[r2SCAN+rVV10] monoclinic Ag1 Sc1 Te3 in P21/m, no. 11: L* value = 71, a* (CIELAB colour) = -2, color parameter b* = -2, C*ab = 3
[r2SCAN] PdCuZn2 in Fm-3m: L* value = 93, a* (CIELAB colour) = 0.00, color parameter b* = 33, C*ab = 33